compound, symmetry, system, theory, remark, result
tetragonal Li₂PdF₆ (lithium palladium fluoride), P4₂/mnm, holes, HSE06 + spin-orbit coupling, "The holes are so heavy that they may hop rather than move in bands, which the calculation assumes", Seebeck coefficient at 300 K (doping 1e+18 per cm³) 779 μV/K; Seebeck coefficient at 300 K (doping 1e+19 per cm³) 580 μV/K; Seebeck coefficient at 300 K (doping 1e+20 per cm³) 382 μV/K; Seebeck coefficient at 300 K (doping 1e+21 per cm³) 186 μV/K
CuHg2AlTe4, Pmn21, electrons, r2SCAN + spin-orbit coupling, "The undoped crystal's own electrons and holes change the coefficient by 10 μV/K or more up to 10¹⁸ per cm³ at 900 K, and the second set's often at heavier doping and lower temperature too. Those values hang on the gap, and on giving electrons and holes the same relaxation time. r2SCAN usually makes a gap too narrow. HSE06 gives these bands a gap of 0.80 eV", Seebeck coefficient at 300 K (doping 1e+19 per cm³) -49 μV/K; Seebeck coefficient at 300 K (doping 1e+20 per cm³) -62 μV/K
AgZnAsO4, I-4, holes, HSE06 + spin-orbit coupling, -, Seebeck coefficient at 300 K (doping 1e+18 per cm³) 731 μV/K; Seebeck coefficient at 300 K (doping 1e+19 per cm³) 533 μV/K; Seebeck coefficient at 300 K (doping 1e+20 per cm³) 337 μV/K; Seebeck coefficient at 300 K (doping 1e+21 per cm³) 150 μV/K
monoclinic Ag₂HgSnSe₂S₂, C2, holes, r2SCAN + spin-orbit coupling, "The undoped crystal's own electrons and holes change the coefficient by 10 μV/K or more up to 10¹⁸ per cm³ at 300 K, up to 10¹⁹ at 600 K and up to 10²⁰ at 900 K, and the second set's often at heavier doping and lower temperature too. Those values, of which some even have their sign reversed, hang on the gap, and on giving electrons and holes the same relaxation time. r2SCAN usually makes a gap too narrow. HSE06 gives these bands a gap of 0.74 eV", Seebeck coefficient at 300 K (doping 1e+18 per cm³) 497 μV/K; Seebeck coefficient at 300 K (doping 1e+19 per cm³) 368 μV/K; Seebeck coefficient at 300 K (doping 1e+20 per cm³) 188 μV/K; Seebeck coefficient at 300 K (doping 1e+21 per cm³) 74 μV/K
triclinic silver dimolybdate, -, electrons, r2SCAN + spin-orbit coupling, -, Seebeck coefficient at 300 K (doping 1e+18 per cm³) -664 μV/K; Seebeck coefficient at 300 K (doping 1e+19 per cm³) -466 μV/K; Seebeck coefficient at 300 K (doping 1e+20 per cm³) -270 μV/K; Seebeck coefficient at 300 K (doping 1e+21 per cm³) -99 μV/K
triclinic Cd(C₂H₆OS)₂(SCN)₂, P-1, electrons, r2SCAN + spin-orbit coupling, -, Seebeck coefficient at 300 K (doping 1e+18 per cm³) -691 μV/K; Seebeck coefficient at 300 K (doping 1e+19 per cm³) -493 μV/K; Seebeck coefficient at 300 K (doping 1e+20 per cm³) -296 μV/K; Seebeck coefficient at 300 K (doping 1e+21 per cm³) -108 μV/K
tetragonal AgCd₂AlSe₄ (silver cadmium aluminum selenide), I-42m, holes, r2SCAN + spin-orbit coupling, -, Seebeck coefficient at 300 K (doping 1e+18 per cm³) 579 μV/K; Seebeck coefficient at 300 K (doping 1e+19 per cm³) 385 μV/K; Seebeck coefficient at 300 K (doping 1e+20 per cm³) 217 μV/K; Seebeck coefficient at 300 K (doping 1e+21 per cm³) 109 μV/K
orthorhombic yttrium trifluoride, Pnma, electrons, HSE06 + spin-orbit coupling, -, Seebeck coefficient at 300 K (doping 1e+18 per cm³) -728 μV/K; Seebeck coefficient at 300 K (doping 1e+19 per cm³) -529 μV/K; Seebeck coefficient at 300 K (doping 1e+20 per cm³) -332 μV/K; Seebeck coefficient at 300 K (doping 1e+21 per cm³) -142 μV/K
HgCdSe2, Pmn21, electrons, r2SCAN + spin-orbit coupling, "The undoped crystal's own electrons and holes change the coefficient by 10 μV/K or more up to 10¹⁸ per cm³ at 600 K and up to 10¹⁹ at 900 K, and the second set's often at heavier doping and lower temperature too. Those values hang on the gap, and on giving electrons and holes the same relaxation time. r2SCAN usually makes a gap too narrow. HSE06 gives these bands a gap of 0.56 eV", Seebeck coefficient at 300 K (doping 1e+18 per cm³) -97 μV/K; Seebeck coefficient at 300 K (doping 1e+19 per cm³) -40 μV/K
monoclinic LiSrSbS₃, P2₁/c, electrons, HSE06 + spin-orbit coupling, -, Seebeck coefficient at 300 K (doping 1e+18 per cm³) -410 μV/K; Seebeck coefficient at 300 K (doping 1e+19 per cm³) -219 μV/K; Seebeck coefficient at 300 K (doping 1e+20 per cm³) -76 μV/K; Seebeck coefficient at 300 K (doping 1e+21 per cm³) -21 μV/K
tetragonal ThNBr (thorium nitride bromide), P4/nmm, holes, r2SCAN + spin-orbit coupling, -, Seebeck coefficient at 300 K (doping 1e+18 per cm³) 703 μV/K; Seebeck coefficient at 300 K (doping 1e+19 per cm³) 504 μV/K; Seebeck coefficient at 300 K (doping 1e+20 per cm³) 307 μV/K; Seebeck coefficient at 300 K (doping 1e+21 per cm³) 119 μV/K
SmB3O6, C2/c, electrons, r2SCAN + spin-orbit coupling, -, Seebeck coefficient at 300 K (doping 1e+18 per cm³) -709 μV/K; Seebeck coefficient at 300 K (doping 1e+19 per cm³) -511 μV/K; Seebeck coefficient at 300 K (doping 1e+20 per cm³) -313 μV/K; Seebeck coefficient at 300 K (doping 1e+21 per cm³) -124 μV/K
monoclinic LuBiO₄ (lutetium bismuth oxide), C2/c, holes, r2SCAN + spin-orbit coupling, "The undoped crystal's own electrons and holes change the coefficient by 10 μV/K or more up to 10¹⁹ per cm³ at 900 K, and the second set's often at heavier doping and lower temperature too. Those values, of which some even have their sign reversed, hang on the gap, and on giving electrons and holes the same relaxation time. r2SCAN usually makes a gap too narrow. HSE06 gives these bands a gap of 2.07 eV", Seebeck coefficient at 300 K (doping 1e+18 per cm³) 686 μV/K; Seebeck coefficient at 300 K (doping 1e+19 per cm³) 488 μV/K; Seebeck coefficient at 300 K (doping 1e+20 per cm³) 294 μV/K; Seebeck coefficient at 300 K (doping 1e+21 per cm³) 122 μV/K
orthorhombic Sr₄RhTaO₈ (strontium rhodium tantalum oxide), Cmmm, electrons, r2SCAN + spin-orbit coupling, -, Seebeck coefficient at 300 K (doping 1e+18 per cm³) -511 μV/K; Seebeck coefficient at 300 K (doping 1e+19 per cm³) -313 μV/K; Seebeck coefficient at 300 K (doping 1e+20 per cm³) -119 μV/K; Seebeck coefficient at 300 K (doping 1e+21 per cm³) -28 μV/K
monoclinic GaSi₃C₃N, Pm, electrons, HSE06 + spin-orbit coupling, -, Seebeck coefficient at 300 K (doping 1e+18 per cm³) -440 μV/K; Seebeck coefficient at 300 K (doping 1e+19 per cm³) -247 μV/K; Seebeck coefficient at 300 K (doping 1e+20 per cm³) -88 μV/K; Seebeck coefficient at 300 K (doping 1e+21 per cm³) -32 μV/K
orthorhombic NaMgF₃ (sodium magnesium fluoride), Pnma, holes, HSE06 + spin-orbit coupling, "The holes are so heavy that they may hop rather than move in bands, which the calculation assumes", Seebeck coefficient at 300 K (doping 1e+18 per cm³) 874 μV/K; Seebeck coefficient at 300 K (doping 1e+19 per cm³) 676 μV/K; Seebeck coefficient at 300 K (doping 1e+20 per cm³) 477 μV/K; Seebeck coefficient at 300 K (doping 1e+21 per cm³) 280 μV/K
orthorhombic NbO₂I, Pnma, electrons, HSE06 + spin-orbit coupling, -, Seebeck coefficient at 300 K (doping 1e+18 per cm³) -496 μV/K; Seebeck coefficient at 300 K (doping 1e+19 per cm³) -302 μV/K; Seebeck coefficient at 300 K (doping 1e+20 per cm³) -130 μV/K; Seebeck coefficient at 300 K (doping 1e+21 per cm³) -78 μV/K
monoclinic LaY₃O₆ (lanthanum yttrium oxide), C2, holes, r2SCAN + spin-orbit coupling, "The holes are so heavy that they may hop rather than move in bands, which the calculation assumes", Seebeck coefficient at 300 K (doping 1e+18 per cm³) 696 μV/K; Seebeck coefficient at 300 K (doping 1e+19 per cm³) 498 μV/K; Seebeck coefficient at 300 K (doping 1e+20 per cm³) 300 μV/K; Seebeck coefficient at 300 K (doping 1e+21 per cm³) 111 μV/K
hexagonal Yb-Mg-Ga compound YbMgGa₄, P-6m2, holes, r2SCAN + spin-orbit coupling, "The undoped crystal's own electrons and holes change the coefficient by 10 μV/K or more up to 10²¹ per cm³ at 300 K, up to 10²¹ at 600 K and up to 10²¹ at 900 K, and the second set's often at heavier doping and lower temperature too. Those values, of which some even have their sign reversed, hang on the overlap, and on giving electrons and holes the same relaxation time. r2SCAN can close a real gap. HSE06 gives these bands no gap", Seebeck coefficient at 300 K (doping 1e+18 per cm³) -32 μV/K; Seebeck coefficient at 300 K (doping 1e+19 per cm³) -32 μV/K; Seebeck coefficient at 300 K (doping 1e+20 per cm³) -33 μV/K; Seebeck coefficient at 300 K (doping 1e+21 per cm³) -35 μV/K
AgIrS2, P21/m, holes, r2SCAN + spin-orbit coupling, "The undoped crystal's own electrons and holes change the coefficient by 10 μV/K or more up to 10¹⁸ per cm³ at 900 K, and the second set's often at heavier doping and lower temperature too. Those values hang on the gap, and on giving electrons and holes the same relaxation time. r2SCAN usually makes a gap too narrow. HSE06 gives these bands a gap of 1.82 eV", Seebeck coefficient at 300 K (doping 1e+18 per cm³) 638 μV/K; Seebeck coefficient at 300 K (doping 1e+19 per cm³) 440 μV/K; Seebeck coefficient at 300 K (doping 1e+20 per cm³) 244 μV/K; Seebeck coefficient at 300 K (doping 1e+21 per cm³) 68 μV/K
tetragonal Mg₂TeSe, I-42d, electrons, r2SCAN + spin-orbit coupling, -, Seebeck coefficient at 300 K (doping 1e+18 per cm³) -290 μV/K; Seebeck coefficient at 300 K (doping 1e+19 per cm³) -119 μV/K; Seebeck coefficient at 300 K (doping 1e+20 per cm³) -65 μV/K
monoclinic InAsSe₃, C2/m, holes, r2SCAN + spin-orbit coupling, "The undoped crystal's own electrons and holes change the coefficient by 10 μV/K or more up to 10¹⁹ per cm³ at 600 K and up to 10²⁰ at 900 K, and the second set's often at heavier doping and lower temperature too. Those values, of which some even have their sign reversed, hang on the gap, and on giving electrons and holes the same relaxation time. r2SCAN usually makes a gap too narrow. HSE06 gives these bands a gap of 0.87 eV", Seebeck coefficient at 300 K (doping 1e+18 per cm³) 608 μV/K; Seebeck coefficient at 300 K (doping 1e+19 per cm³) 410 μV/K; Seebeck coefficient at 300 K (doping 1e+20 per cm³) 208 μV/K; Seebeck coefficient at 300 K (doping 1e+21 per cm³) 36 μV/K
tetragonal MgZn₃S₄ (magnesium zinc sulfide), I-42m, electrons, r2SCAN + spin-orbit coupling, -, Seebeck coefficient at 300 K (doping 1e+18 per cm³) -301 μV/K; Seebeck coefficient at 300 K (doping 1e+19 per cm³) -126 μV/K; Seebeck coefficient at 300 K (doping 1e+20 per cm³) -33 μV/K
monoclinic NdB₃O₆ (neodymium metaborate), C2/c, electrons, r2SCAN + spin-orbit coupling, -, Seebeck coefficient at 300 K (doping 1e+18 per cm³) -716 μV/K; Seebeck coefficient at 300 K (doping 1e+19 per cm³) -518 μV/K; Seebeck coefficient at 300 K (doping 1e+20 per cm³) -319 μV/K; Seebeck coefficient at 300 K (doping 1e+21 per cm³) -125 μV/K